First-principles data

| Crystal | Space group | System | Theory | Remark | Result |
|---|---|---|---|---|---|
| 3R-molybdenum diselenide | - | Mo-on-Se antisite defect, position 3a, x/a = 0, y/b = 0, z/c = 0.42 | r2SCAN+rVV10 with HSE06 band edges | - | trap level E_t − E_v (+/0) 0.25 eV; trap depth E_c − E_t (+/0) 1.16 eV; trap level E_t − E_v (0/-) 0.68 eV; trap depth E_c − E_t (0/-) 0.72 eV |
| germanium disulfide | P42/nmc | Yb replacing Ge | r2SCAN+rVV10 with HSE06 band edges | further charges may be stable | trap level E_t − E_v (0/-) 0.72 eV; trap depth E_c − E_t (0/-) 1.54 eV; trap level E_t − E_v (-/2-) 2.24 eV; trap depth E_c − E_t (-/2-) 0.02 eV |